r²SCAN run on BaMg3Pt2 in C2/m finished: shear modulus = 24.4 GPa, Young's modulus = 64.4 GPa, Poisson ratio = 0.32, density = 7.31 g/cm³, hydrostatic bulk modulus = 58.8 GPa, universal anisotropy index = 0.23
r²SCAN+U+rVV10 run on vivianite-type Co3(PO4)2·8H2O finished: hole mass (along c) = 2.7 m_e
r²SCAN run on KTlO2 in R-3m, (10-14) surface, ending in O over KTl, from the bulk band edges finished: surface ionization energy = 4.74 eV
strained cells' levels (r²SCAN, without spin-orbit coupling) run on ordered Cd0.5Zn0.5Sb in P21/c, temperature: 600, bands: hse06, carriers: electrons, doping: 19 finished: electrons' deformation potential = 2.1 eV
r²SCAN run on RbNaZrO3 in C2/c finished: calculated band gap = 4.47 eV
PBEsol run on Pd3Se2 in R32, at 5 GPa finished: lowest optical phonon at the zone centre (negative if imaginary) = 128.2 cm⁻¹
r²SCAN run on Ni2ZnGa2 in P4/mbm finished: quadrupole coupling size (Zn) = 24.9 MHz, highest NQR line (Zn) = 7.47 MHz, field gradient Vzz (Ga) = 4.80 ×10²¹ V/m², field gradient's asymmetry (Ga) = 0.91, quadrupole coupling size (Ga) = 19.8 MHz, highest NQR line (Ga) = 11.2 MHz
LDA run on NaTaF3 in Imma (remark: doubtful: a missing or small moment may come from starting with too little spin, or none) finished: density of states within about 0.2 eV of the Fermi level = 0.365 states/eV per atom
r²SCAN+U run on FeTaO4 in Cmmm finished: energy above hull = 33 meV/atom, density = 7.45 g/cm³, formation energy with spin-orbit coupling = -2.556 eV/atom
HSE06 run on monoclinic HfO2, Lu_{Hf}-C_{O} complex (remark: the host may rearrange around C_O–Lu_Hf(+5); C_O–Lu_Hf(+5) may not be converged; the host may rearrange around C_O(+6); C_O(+6) may not be converged) finished: binding energy (positive if they attract) (C_O(+6) + Lu_Hf(-1) → C_O–Lu_Hf(+5)) = 1.51 eV
r²SCAN run on TiCrSi2 in Pbam finished: plasma frequency = 1.74 eV, rms Fermi velocity = 1.65 ×10⁵ m/s, resistivity times mean free path = 29.6 ×10⁻¹⁶ Ω m², lowest plasma frequency = 1.64 eV, highest plasma frequency = 1.79 eV, resistivity times mean free path along best axis = 28.1 ×10⁻¹⁶ Ω m²
r²SCAN with HSE06 band edges run on ScAl3/AlGaN2(0001) (remark: this method failed its lab check) finished: electron barrier = 1.09 eV, hole barrier = 3.09 eV